Ti4S2Se5Te in P3m1 was studied in PBEsol+DMFT, where its coefficient of the T-linear term in the electronic heat capacity equals 8.16 mJ/(mol K²).